First-principles data

With r2SCAN, we obtain for hexagonal rubidium molybdenum selenide (RbMo₃Se₃) in P6₃/m a wavelength (dip in reflectance) of 400 nm and a reflectance (dip in reflectance) of 37 %. Calculations on orthorhombic TlNbOCl₄ in Pbca with r²SCAN with spin–orbit coupling yield a valence spin splitting of 0.00 meV, a valence spin splitting coefficient α of 0.00 eV Å, a conduction spin splitting of 0.00 meV and a conduction spin splitting coefficient α of 0.00 eV Å.